{"compound": "half-Heusler MgPtSn", "system": "neutral Pt-on-Sn antisite defect (Pt_Sn), cell size N_atoms = 24", "method": "r2SCAN meta-GGA", "mean outward NN displacement Δr around the defect [angstrom]": -0.007, "maximum atomic displacement in the host lattice [angstrom]": 0.082}
{"compound": "TiTaMo2Co12", "space_group": "P-6m2, No. 187", "system": "neutral Ta-on-Mo antisite defect (Ta_Mo), cell size N_atoms = 48", "method": "r2SCAN meta-GGA", "mean outward NN displacement Δr around the defect [angstrom]": 0.027, "maximum atomic displacement in the host lattice [angstrom]": 0.030}
{"compound": "Sc4RhPd2Au", "space_group": "R-3m", "system": "neutral Pd-on-Au antisite, 32-atom cell", "method": "r2SCAN meta-GGA", "mean outward NN displacement Δr around the defect [angstrom]": -0.026, "maximum atomic displacement in the host lattice [angstrom]": 0.030}
{"compound": "Ca2RhGeSn", "space_group": "C2/m", "system": "neutral Ca vacancy (6-fold site), 30-atom cell", "method": "r2SCAN meta-GGA", "mean outward NN displacement Δr around the defect [angstrom]": -0.074, "maximum atomic displacement in the host lattice [angstrom]": 0.291}